1. Ca2FeNi16 (space group R3m, no. 160): r2SCAN volume of the unit cell (hexagonal axes) 708.5 Å³, number of formula units Z 3
2. Ni2TlSe2 (space group I4/mmm): WC volume of the unit cell 191.5 Å³, number of formula units Z 2
3. La2PSb (space group P4/mmm, no. 123): PBEsol volume of the unit cell 121.1 Å³, number of formula units Z 1, volume per atom 30.27 Å³
4. NaFe4Pt2 (space group P42/mnm): r2SCAN volume of the unit cell (Z = 2) 220.2 Å³
5. RbAgF3 (space group I4/mcm, no. 140): r2SCAN volume of the unit cell (20 atoms) 330.2 Å³, volume per atom 16.51 Å³
6. Li3WO3F3 (space group Cm): r2SCAN+rVV10 volume of the unit cell 428.4 Å³, number of formula units Z 4
7. MnP-type rhodium silicide: r2SCAN volume of the unit cell 109.2 Å³, number of formula units Z 4
8. Sr2Ca5Zn2As2Se6 (space group P-3m1, no. 164): r2SCAN+rVV10 volume of the unit cell (17 atoms) 428.9 Å³, volume per atom 25.23 Å³
9. NaGeH3 (space group P21/m): r2SCAN+D3(BJ)-ATM volume of the unit cell 133.7 Å³, number of atoms in the cell 10
10. HfTiNbSn (space group P4mm, no. 99): N12 volume of the unit cell 75.84 Å³, number of formula units Z 1, volume per atom 18.96 Å³
11. Sc2Ni2GaSi (space group C2/m, no. 12): PBEsol volume of the unit cell 171.2 Å³, number of atoms in the cell 12
12. PtNi3 (space group R-3m): EAM (force field) volume of the unit cell (hexagonal axes) 137.4 Å³, number of formula units Z 3